Computed values

When Cs3F9KMg2 [P-3m1] is calculated with r2SCAN meta-GGA, the unit cell volume is 254.2 Å³, the number of formula units Z is 1 and the volume per atom is 16.95 Å³.
We ran PET-OMat-S+D3(BJ) (machine-learned potential) on hexagonal La2O2S and found that its unit cell volume is 97.05 Å³ and its number of atoms in the cell is 5.